Within r2SCAN, Sr$_{5}$AgO$_{6}$ (C2/m, monoclinic) is found to have a Néel temperature of 1.9 K, a mean-field ordering temperature of 3.0 K, a Curie–Weiss θ of -0.78 K, an energy width of the spin-wave spectrum of 1.8 meV, a maximum magnon velocity v$_{max}$ of 1.1 km s⁻¹ and a spin-wave velocity along the slowest direction of 0.16 km s⁻¹.
Sc$_{2}$CoSi$_{3}$ (Cm, monoclinic) was studied in r2SCAN, where its second-order elastic constant C$_{11}$ equals 213 GPa, its second-order elastic constant C$_{12}$ equals 83.0 GPa, its second-order elastic constant C$_{13}$ equals 49.3 GPa, its second-order elastic constant C$_{22}$ equals 229 GPa, its second-order elastic constant C$_{23}$ equals 103 GPa and its second-order elastic constant C$_{33}$ equals 186 GPa.